DFT results

GaAl3N4 (I-42m) by r2SCAN meta-GGA -> ρ 4.03 g/cc, decomposition energy (negative if stable) 19 meV per atom, atomization energy per atom 5.46 eV/atom